* Cu₂CdGeTe₂Se₂ (Fmm2): r2SCAN+rVV10 unit cell volume (Z = 4) 813.8 Å³, volume per atom 25.43 Å³
* InSb₃STe₂Se₃ (Cm): r2SCAN+D3(BJ) unit-cell volume 566.5 Å³, number of atoms in the cell 20
* C4O6 (P21/c): PET-MAD-S 1.6+D3(BJ) (machine-learned potential) cell volume (20 atoms) 225.0 Å³
* Al₄NP₂As (P-4m2): DFT (PBEsol) volume of the conventional unit cell (8 atoms) 142.5 Å³
* Rb₄Ba₆Ni₅Ir₅O₃₀ (P-3m1): r2SCAN meta-GGA cell volume V (50 atoms) 677.5 Å³, volume per atom 13.55 Å³
* Na₂Sr₂Hg (I4/mmm): r2SCAN meta-GGA unit cell volume 385.0 Å³, number of formula units Z 2
* KAuSe₂ (P4/mbm): DFT (PBEsol) unit cell volume 216.5 Å³, number of atoms in the cell 8
* Lu4NO3 (Pm-3m): DFT (PBEsol) cell volume 100.9 Å³, number of atoms in the cell 8
* Y4Mg3Ni2 (P2/m): r2SCAN meta-GGA cell volume V (9 atoms) 216.5 Å³
* As2SSe2 (R-3m): HSE06+D3(BJ) unit cell volume (hexagonal axes, Z = 3) 309.3 Å³
* Fe₂PtNi₉ (Cmmm): DFT (PBEsol) unit cell volume 263.2 Å³, number of atoms in the cell 24
* MgCdPbZnSe₄ (I-4): DFT (PBEsol) cell volume (16 atoms) 451.9 Å³
* Ti₂Co₃NiSi₄ (C222): HISS unit cell volume 243.9 Å³, number of atoms in the cell 20, volume per atom 12.20 Å³
* Mg₂HfZrRh₄ (P4/mmm): PET-MAD-S 1.6 (machine-learned potential) cell volume V 127.3 Å³, number of atoms in the cell 8
* PaSc (R-3m): r2SCAN+rVV10 volume of the unit cell (hexagonal axes) 143.9 Å³, number of atoms in the cell 6, volume per atom 23.99 Å³
* MgAgGa (Immm): r2SCAN meta-GGA unit-cell volume 216.5 Å³, number of atoms in the cell 12
* V₅Ru₄Pt (P4/mmm): PET-OMat-S (machine-learned potential) volume of the conventional unit cell (Z = 1) 138.7 Å³, volume per atom 13.87 Å³
* Au₃As (Pm-3m): optB88-vdW unit-cell volume 121.8 Å³, number of formula units Z 1
* Mg3ZnSe4 (Cmmm): PET-OMAD-S (machine-learned potential) volume of the unit cell 316.5 Å³, number of formula units Z 2
* In2GeS (R-3m): r2SCAN meta-GGA unit cell volume (hexagonal axes, 12 atoms) 270.1 Å³, volume per atom 22.51 Å³
* MnRhAl2 (P4/mmm): r2SCAN meta-GGA volume of the unit cell (Z = 1) 54.16 Å³
* TiMn₅Cu₃Sn (Cm): r2SCAN+rVV10 cell volume V (Z = 2) 288.4 Å³
* cubic CaTiO₃: DFT (PBEsol) conventional cell volume (5 atoms) 56.82 Å³, volume per atom 11.36 Å³
* TaMoN₂ (Imm2): PET-OMAD-S (machine-learned potential) unit cell volume 163.7 Å³, number of formula units Z 4